PBEsol predicts that MnNi4Si4Ge2 [C2] (remark: another spin order may be lower) has a net magnetic moment of 3.73 μB/formula unit.
r²SCAN gives Sn₅Yb₃ [Cmcm, orthorhombic] a net magnetic moment of 0.00 μB/formula unit.
LDA gives CrN₃NbZr [I4mm, tetragonal] (remark: another spin order may be lower) a net magnetic moment of 2.03 μB/formula unit.
PBEsol predicts that Bh-ordered CoPt has a net magnetic moment of 2.22 μB/formula unit.
LDA predicts that Au₂Co₃Mn₂NNi [Fmm2, orthorhombic] (remark: another spin order may be lower) has a net magnetic moment of 9.22 μB/formula unit.
r²SCAN+rVV10 predicts that CoPdPt₂ [P4/mmm, tetragonal] has a net magnetic moment of 3.07 μB/formula unit.
r²SCAN gives Na2V6O13 [C2/m] (remark: another spin order may be lower) a net magnetic moment of 6.01 μB/formula unit.
optB88-vdW gives CrInPt₆ [P4/mmm, tetragonal] a net magnetic moment of 2.44 μB/formula unit.
r²SCAN+rVV10 predicts that RbSnBr3 [Pnma] has a net magnetic moment of 0.00 μB/formula unit.
r²SCAN predicts that perovskite bismuth indate [Pna2₁, orthorhombic] has a net magnetic moment of 0.00 μB/formula unit.
r²SCAN+rVV10 predicts that aluminum monoselenide [R3m, rhombohedral] has a net magnetic moment of 0.00 μB/formula unit.
r²SCAN+U predicts that AgBCu₅Ge₅O₁₈ [P1, triclinic] (remark: the magnetic order is undecided) has a net magnetic moment of 1.00 μB/formula unit.
r²SCAN gives Ag₂O₈Sr₅ [I4/mmm, tetragonal] a net magnetic moment of 0.00 μB/formula unit.
r²SCAN+rVV10 predicts that AsGeH₃O₆ [Pc, monoclinic] has a net magnetic moment of 0.00 μB/formula unit.
PBEsol predicts that alpha-YDS [P1̄, triclinic] has a net magnetic moment of 0.00 μB/formula unit.
r²SCAN gives BeCu₂S₄Si [I4̄2m, tetragonal] a net magnetic moment of 0.00 μB/formula unit.